Calculated properties

LuGeSe₃ (P3̄1c) was studied in HSE06+D3, where its unit-cell volume (20 atoms) equals 501.6 Å³.
Ga₂SeS (R3m) was studied in LDA, where its cell volume V (hexagonal axes, 12 atoms) equals 265.1 Å³.
Within r2SCAN, GaNb2O5 (P21/m) is found to have a volume of the conventional unit cell (Z = 2) of 254.2 Å³.
Within vdW-DF-cx, NdAlGe (I41md) is found to have a volume of the conventional unit cell of 261.4 Å³ and a number of formula units Z of 4.
Cu2Bi2HfO4Se2 (I4/mmm) was studied in SevenNet-l3i5 (machine-learned potential), where its conventional cell volume equals 340.1 Å³ and its number of atoms in the cell equals 22.
Within PET-MAD-S 1.6 (machine-learned potential), TiW3 (R-3m) is found to have a cell volume V (hexagonal axes, 12 atoms) of 191.5 Å³ and a volume per atom of 15.96 Å³.
Within r2SCAN+U, CoFeO(PO4) (Pnma) is found to have a unit-cell volume of 351.0 Å³ and a number of atoms in the cell of 32.
MoHfC (P31m) was studied in r2SCAN, where its unit-cell volume equals 126.0 Å³, its number of formula units Z equals 3 and its volume per atom equals 14.00 Å³.